Simulation summary

At the r²SCAN+rVV10 level, monoclinic ZnWO4 (C2/c, No. 15) shows an energy above the hull (EAH) of 67 meV atom⁻¹, a crystal binding energy relative to isolated atoms of 5.70 eV per atom, a crystallographic density D_x of 7.36 g/cm3 and a formation energy with SOC of -2.108 eV per atom. Measurements on ZnWO4 (P2/c) find a density of 7.87 g/cm³ and a formation enthalpy of -293 kcal/mol (298 K).
According to HSE06 hybrid DFT, rhombohedral KTlAg2Cl6 (R3, No. 146) has a theoretical E_g (direct) of 1.93 eV, a theoretical band gap including spin-orbit coupling of 1.91 eV and a theoretical direct gap E_g,dir with spin-orbit coupling included of 1.91 eV.
At the MACE-MPA-0 (machine-learned potential) level, rhombohedral MgCdZn2Te4 (R3m, No. 160) shows a minimum optical phonon frequency ω_min at the Γ point (imaginary modes negative) of 25.79 cm-1.
At the r²SCAN+SOC level, p-type transport in monoclinic Cu2ZnSiTe2Se2 (C2, No. 5) (remark: The undoped crystal's own electrons and holes change the coefficient by 10 μV/K or more up to 10¹⁸ per cm³ at 600 K and up to 10¹⁹ at 900 K, and the second set's often at heavier doping and lower temperature too. Those values, of which some even have their sign reversed, hang on the gap, and on giving electrons and holes the same relaxation time. r2SCAN usually makes a gap too narrow. HSE06 gives these bands a gap of 1.24 eV) shows a highest power factor normalised by the relaxation time at 300 K with a Seebeck coefficient of magnitude no less than 100 microvolts per K of 7.5 ×10¹⁰ W/(m K² s).
At the r2SCAN meta-GGA level, tetragonal Ba2SrB18 (P4/mmm, No. 123) shows an E_form of -0.51 eV per atom.
According to r²SCAN+rVV10, amorphous Si49C40H11 at 2.428 g/cm³ (remark: a learned potential made the glass; this method failed its lab check; its conductivities tend to be low) has an Allen–Feldman thermal conductivity κ_AF at T = 600 K of 1.21 W/m·K.
At the r²SCAN+rVV10 level, Cs2LiGdCl6 (Fm-3m) shows a minimum Li–Cl interatomic distance of 2.56 Å, a minimum Gd–Cl interatomic distance of 2.65 Å and a minimum Cs–Cl interatomic distance of 3.69 Å.
According to r²SCAN+SOC, p-type transport in orthorhombic ZnSeO4 (Cmcm, No. 63) has a (S²σ/τ)_max at T = 300 K of 12 ×10¹⁰ W/(m K² s), a (S²σ/τ)_max at T = 600 K of 30 ×10¹⁰ W/(m K² s) and a (S²σ/τ)_max at T = 900 K of 42 ×10¹⁰ W/(m K² s).
At the r2SCAN meta-GGA level, GaHf2O4 (P-1) shows a theoretical bandgap energy of 0.00 eV.
At the r²SCAN+rVV10 level, rhombohedral BiScTe3 (R3m, No. 160) (at 300 K) shows a median speed of the phonons responsible for heat conduction along the hardest heat-flow direction of 1.1 km/s and a median lifetime of phonons carrying heat along the worst-conducting direction of 87 ps.
At the r²SCAN+U level, orthorhombic CaLaTiO4 (Aem2, No. 39) shows an energy separation to the next valence band of the same spin of 0.00 eV.
At the r²SCAN-L level, tetragonal LaCd2SnGe (I4mm, No. 107) shows a N(E) within ~0.2 eV of E_F of 0.365 states/eV per atom.